With r²SCAN+D3(BJ)-ATM+SOC, we obtain for tetragonal Cu3GaS4 [No. 121] a unit cell volume (Z = 2) of 283.8 Å³.